Simulation summary

| Formula | Space group | Case | Method | Result |
|---|---|---|---|---|
| Mg3Bi6Te2Br8 | P-1, triclinic | - | r²SCAN+rVV10 | magnetic moment 0.00 μB/atom |
| Co4BC | I422, tetragonal | in the ferromagnetic phase | PBEsol | density of states within about 0.2 eV of the Fermi level 1.066 states/eV per atom; spin polarisation near the Fermi level -52.28 %; largest spin moment on one atom 0.968 μB |